Simulation summary

- CdZnSe (11.4% Cd) (space group F$\bar{4}$3m, No. 216), random substitutional alloy: r2SCAN+rVV10 ΔE$_{mix}$ 5.6 meV per atom, interaction parameter Ω 0.110 eV per shared site, D$_{calc}$ 5.40 g/cm³, relative excess volume V^E/V$_{Vegard}$ -0.1 %
- (In$_{0.896}$Sc$_{0.104}$)$_2$O$_3$ (space group Ia$\bar{3}$, No. 206), random substitutional alloy: DFT-r2SCAN ΔE$_{mix}$ 8.9 meV per atom, interaction parameter Ω 0.238 eV per shared site, D$_{calc}$ 6.73 g/cm³, relative excess volume V^E/V$_{Vegard}$ 0.1 %
- CoAlGa (26.7% Ga) (space group Pm$\bar{3}$m, No. 221), random substitutional alloy: DFT-r2SCAN ΔE$_{mix}$ -0.6 meV per atom, interaction parameter Ω -0.006 eV per shared site, net magnetic spin moment μ$_{spin}$ 0.00 μ_B/atom, D$_{calc}$ 7.06 g/cm³, relative excess volume V^E/V$_{Vegard}$ 0.1 %
- Lu$_{0.125}$Y$_{0.875}$VO$_3$ (space group Pnma, No. 62), random substitutional alloy: r2SCAN+U ΔE$_{mix}$ 0.6 meV per atom, interaction parameter Ω 0.028 eV per shared site, net magnetic spin moment μ$_{spin}$ 0.40 μ_B/atom, D$_{calc}$ 5.87 g/cm³, relative excess volume V^E/V$_{Vegard}$ 0.0 %